Calculated properties

compound & space group & method & centre of gravity of the occupied Rb p-orbital PDOS [eV] \\
\hline
Rb2LiGaF6 & P-3m1 & r²SCAN & -6.51 \\